{"compound": "SrPu3Br8", "space_group": "R-3m", "method": "r2SCAN+rVV10", "net spin moment [Bohr magnetons per atom]": 1.50}